Calculated properties

Crystal; Space group; Functional; Result; experiment
As1 Cd1 Ge1 P1; Cc, No. 9; DFT-r2SCAN; "band centre from the valence band top (filled shells, As 4s) -10.80 eV; electrons per atom (filled shells, As 4p) 3.9; band centre from the valence band top (filled shells, As 4p) -2.67 eV; electrons per atom (filled shells, P 3p) 4.0; band centre from the valence band top (filled shells, P 3p) -3.02 eV"; -
Ca5 Cl12 Mn1; C2/m, No. 12; r2SCAN+U+rVV10; "electrons per atom (filled shells, Mn 3d) 5.2; band centre from the valence band top (filled shells, Mn 3d) -2.52 eV; electrons per atom (filled shells, Cl 3p) 5.7; band centre from the valence band top (filled shells, Cl 3p) -1.93 eV"; -
In2 P1 Sb1; Cm, No. 8; DFT-r2SCAN; formation energy -0.2 eV/atom; -
Rh(001) on LaPO4(010) (monazite structure); -; r2SCAN+rVV10; spacing 1.96 Å; -
Y3Ir2Ge2; Pbcm; DFT-r2SCAN; net spin moment (with spin-orbit coupling) 0.54 μB per formula unit; -
rocksalt niobium carbide; Fm-3m, No. 225; DFT-r2SCAN; "mean phonon frequency (Nb) 184 cm-1; mean phonon frequency (C) 567 cm-1"; -
(NH4)2PdCl6 (ammonium hexachloropalladate); P2_1/c, No. 14; r2SCAN+rVV10; "energy above hull 0.0 meV/atom; cohesive energy 3.11 eV/atom; density 2.57 g/cm³"; (NH4)2PdCl6 (I1_1 cubic, Fm-3m): density 2.418 g/cm³
Y2In3Si2; C2/m; DFT-r2SCAN; "plasma frequency 4.26 eV; rms Fermi velocity 7.62 ×10⁵ m/s; resistivity times mean free path 21.5 ×10⁻¹⁶ Ω m²; lowest plasma frequency 3.81 eV; highest plasma frequency 4.57 eV; resistivity times mean free path along best axis 19.1 ×10⁻¹⁶ Ω m²"; -
Ga10 O20 Sr3 Ti1; C2/m, No. 12; DFT-r2SCAN; "shear modulus 50.4 GPa; Young's modulus 131 GPa; Poisson ratio 0.30; density 5.04 g/cm³; hydrostatic bulk modulus 107 GPa; universal anisotropy index 0.51"; -
Ag1 Ge2 Zr2; P4/mbm, No. 127; DFT-r2SCAN; "interband ε2 (3 eV) 16; interband ε2 (5 eV) 11"; -
MgCdSb4; P21; r2SCAN+rVV10; "density 4.86 g/cm³; energy above competing phases 63 meV/atom; cohesive energy 2.47 eV/atom"; -
Li1 Ru5 V4; P4/mmm, No. 123; DFT-r2SCAN; "field gradient Vzz (Li) 0.05 ×10²¹ V/m²; field gradient's asymmetry (Li) 0.00; quadrupole coupling size (Li) 0.046 MHz; highest NQR line (Li) 0.023 MHz"; -